Crystal & Space group & Case & Functional & Theoretical energy band gap [eV] \\
\hline
monoclinic Mn$_{2}$Co$_{3}$Pt$_{4}$Ni$_{3}$ & P2/m, monoclinic & +3% biaxial strain in the (001) plane & PBEsol & 0.00 \\